{"compound": "trigonal Ge2PoO6", "space_group": "P-31m", "method": "r2SCAN shifted to the HSE06 gap + spin-orbit coupling", "lowest photon energy with direct absorption coefficient α_dir ≥ 1 μm⁻¹ [eV]": 2.76, "calculated blueshift of the absorption onset from the bandgap [eV]": 0.14, "lowest photon energy with direct absorption coefficient α_dir ≥ 10 μm⁻¹ [eV]": 3.23, "direct contribution to the absorption coefficient at 589 nm [per μm]": 0.00, "ideal solar cell efficiency for a 0.5 μm thick absorber with direct absorption only [%]": 7.0}